When a Si vacancy defect (VSi) in sinoite (disilicon dinitride oxide) is calculated with r2SCAN with HSE06 band edges (remark: further charges may be stable), the unpaired electrons (charge +1) is 1, the unpaired electrons (charge 0) is 0.00, the unpaired electrons (charge -2) is 0.00, the unpaired electrons (charge -3) is 1 and the unpaired electrons (charge -4) is 0.00.